DFT-HSE06 predicts that monoclinic PbZrCaBaO6 (Cm, no. 8) (superlattice with 1/1 periodicity) has a ΔE_f of -2.6 eV/atom.
In the lab, V2O3 (α-Al2O3 type (trigonal), R-3c) shows a bulk modulus of 167.82 GPa (single crystal, 298 K, isothermal, Hill average, ultrasonic pulse). r²SCAN+U gives orthorhombic divanadium trioxide (V2O3) (Ibca, no. 73) a bulk modulus B_0 of 213 GPa.
r²SCAN+U predicts that rhombohedral CoNiAc2O6 (R-3, no. 148) has an average QTAIM atomic volume of Ni of 7.7 Å3, an average QTAIM atomic volume of Co of 6.7 Å3, an average QTAIM atomic volume of Ac of 19.3 Å3 and an average QTAIM atomic volume of O of 11.1 Å3.
HSE06 + spin-orbit coupling gives holes in SrP2 (P21/c) a thermopower at 600 K for a doping level of 1e+18 cm⁻³ of 612 uV/K, a thermopower at 600 K for a doping level of 1e+19 cm⁻³ of 414 uV/K, a thermopower at 600 K for a doping level of 1e+20 cm⁻³ of 222 uV/K and a thermopower at 600 K for a doping level of 1e+21 cm⁻³ of 83 uV/K.
DFT-r2SCAN predicts that chalcopyrite CuBSe2 (I-42d) has a median of the energy distribution of optical transitions of 5.031 eV.
DFT-HSE06 predicts that P 2p3/2 core electrons in cubic Sn2Ag3Si3P6 (I-43m, no. 217) has a binding energy below the valence band edge of 129.41 eV.
r²SCAN and r²SCAN+rVV10 gives ottemannite ditin trisulfide a static ε_r of 19.
DFT-r2SCAN gives orthorhombic Cu2BeSiS4 (Ama2, no. 40) an effective mass of electrons of 0.50 m_e.
r²SCAN+U gives the (1 1 -1) surface of monoclinic Mg3MnO8B2 (C2/m, no. 12) (top layer O, then O and O, from the bulk band edges) an E_vac − E_CBM of 4.9 eV.
DFT-r2SCAN predicts that monoclinic GaNiLa (C2/m, no. 12) has a bulk modulus B_0 of 66 GPa.
DFT-r2SCAN predicts that double perovskite HfMgLa2O6 has an electronic dielectric constant of 4.33, a wavenumber of the lowest optical phonon at the Γ point of 82 cm-1 and a highest Γ-point phonon frequency including LO–TO splitting of 693 cm-1.
DFT-r2SCAN gives monoclinic Ga5Ru3Mg2 (C2/c, no. 15) a Ru 4d projected DOS at the Fermi level (states/eV per Ru atom) of 0.66, a Ga 4s projected DOS at the Fermi level (states/eV per Ga atom) of 0.043 and a Ga 4p projected DOS at the Fermi level (states/eV per Ga atom) of 0.22.
r²SCAN+rVV10 with HSE06 band edges predicts that the rhombohedral zirconium dichloride (0001)/anti-bixbyite magnesium phosphide (100) interface has a VBO (ZrCl2 − Mg3P2) of 1.13 eV and a CBO (ZrCl2 − Mg3P2) of 0.27 eV.
HSE06+D3 gives monoclinic In7Bi4TlS18 (Pm, no. 6) a computed band-gap energy of 2.3 eV.
DFT-r2SCAN predicts that orthorhombic Al2ZnPt3Zr3 (Amm2, no. 38) has an average partial charge on zirconium by Bader partitioning of 1.74 e, an average partial charge on platinum by Bader partitioning of -2.82 e, an average partial charge on zinc by Bader partitioning of -0.04 e and an average partial charge on aluminum by Bader partitioning of 1.64 e.
DFT-r2SCAN predicts that NbCoNiAl (F-43m) has a min. optical phonon freq. at Γ (imag. as negative) of 178.3 cm-1.
G₀W₀@r²SCAN gives monoclinic ordered Zr0.5Ti0.5S3 (Pm, no. 6) an onset energy of fast electron-initiated impact ionization (G0W0) of 4.83 eV, a computed G0W0 quasiparticle gap used in the ionisation rate calculation of 1.59 eV, an onset of fast hole impact ionization (II) in one-shot GW of 4.0 eV and a one-shot GW lifetime of electrons 15 eV above the bottom of the conduction band of 0.52 fs.
r²SCAN+rVV10 shifted to the HSE06 gap gives monoclinic CuSr2Cl6 (P21/c, no. 14) an E_onset (direct absorption, α = 1/μm) of 2.93 eV, a computed onset energy in excess of the band gap E_g of 0.11 eV, an E_onset (direct absorption, α = 10/μm) of 3.00 eV, an optical absorption coefficient for vertical transitions at a wavelength of 589 nm of 0.00 per μm and an ideal solar cell efficiency for a 0.5 μm thick absorber with direct absorption only of 2.9 %.
DFT-r2SCAN predicts that monoclinic ordered Sn0.375Ge0.625 (Cm, no. 8) (+3% (001) biaxial strain) has a min. optical phonon freq. at Γ (imag. as negative) of 46.19 cm-1.
r²SCAN+rVV10 gives tetragonal Sn5Sb4Se (I4/mmm, no. 139) a shear modulus μ of 29.6 GPa, an elastic modulus (E) of 76.2 GPa, a Poisson's ratio (μ) of 0.29, a calculated density of 6.87 g/cm³, a hydrostatic bulk modulus of 60.0 GPa and an elastic anisotropy (universal index) of 1.7.
DFT-r2SCAN gives Ta5Mn4Ni (P4/mmm) (remark: metallic, and in good metals electrons carry most of the heat) a B/G of 2.31, a compressional wave velocity of 5.29 km s⁻¹, a sound velocity v_T (shear mode) of 2.77 km s⁻¹, a mean sound velocity v_m of 3.10 km s⁻¹, a Debye characteristic temperature of 382 K and a minimum lattice contribution to the thermal conductivity of 1.0 W/(m·K).
r²SCAN with HSE06 band edges predicts that crystalline Nb3AlN4 on top of alumina, with 2 O/nm² at the interface (remark: a learned potential made the glass; doubtful) has a Schottky barrier height for holes of 4.345 eV.
DFT-r2SCAN gives rhombohedral V3TaSnO12 (R3c, no. 161) a longitudinal piezoelectric e constant maximised over direction of 0.67 C m⁻² and an abs(d_h) of 2.1 pC/N.
PBEsol on HSE06 bands + spin-orbit coupling predicts that conduction electrons in tetragonal cadmium diarsenide (CdAs2) (I4122, no. 98) has a conductivity effective mass along a at 300 K of 0.50 m_e and a conductivity effective mass m*_σ along c (T = 300 K) of 0.11 m_e.